AM05 gives tetragonal RhCuAl$_{4}$ (I422) a volume of the conventional unit cell (12 atoms) of 177.9 Å³. MACE-MPA-0 (machine-learned potential) predicts that orthorhombic ordered SnPbSe$_{0.5}$Te$_{1.5}$ (Cmmm) has a volume of the conventional unit cell (16 atoms) of 526.1 Å³ and a volume per atom of 32.88 Å³. DFT-r2SCAN predicts that cubic Ra$_{2}$CmRuO$_{6}$ (Fm-3m) has a volume of the conventional unit cell (40 atoms) of 621.6 Å³. PET-OMAD-S (machine-learned potential) gives tetragonal double perovskite Ba$_{2}$YTaO$_{6}$ a volume of the conventional unit cell of 297.1 Å³ and a number of atoms in the cell of 20. DFT-PBEsol predicts that rhombohedral Bi$_{6}$WO$_{12}$ (R-3) has a volume of the conventional unit cell (hexagonal axes) of 858.7 Å³, a number of atoms in the cell of 57 and a volume per atom of 15.06 Å³. MACE-MPA-0 (machine-learned potential) predicts that Sc3Pd2Cu (P4/mmm) has a volume of the conventional unit cell of 107.2 Å³ and a number of formula units Z of 1. r2SCAN+D4 gives monoclinic La$_{6}$(NH$_{2}$)$_{2}$As$_{5}$ (C2/m) a volume of the conventional unit cell (34 atoms) of 750.4 Å³. r2SCAN+SOC gives trigonal TiTa$_{2}$V$_{3}$C$_{3}$ (P3m1) a volume of the conventional unit cell (9 atoms) of 109.7 Å³. DFT-PBEsol gives cubic VCo$_{2}$Al (Fm-3m) a volume of the conventional unit cell (16 atoms) of 183.7 Å³ and a volume per atom of 11.48 Å³. SevenNet-l3i5 (machine-learned potential) gives tetragonal Rb$_{2}$CaCl$_{2}$Br$_{2}$ (I4/mmm) a volume of the conventional unit cell of 512.4 Å³, a number of atoms in the cell of 14 and a volume per atom of 36.60 Å³. DFT-PBEsol predicts that orthorhombic CaLaGe$_{3}$ (Fmmm) has a volume of the conventional unit cell (40 atoms) of 997.6 Å³. r2SCAN+SOC predicts that tetragonal BeCd$_{3}$Se$_{4}$ (I-42m) has a volume of the conventional unit cell of 405.4 Å³, a number of formula units Z of 2 and a volume per atom of 25.33 Å³.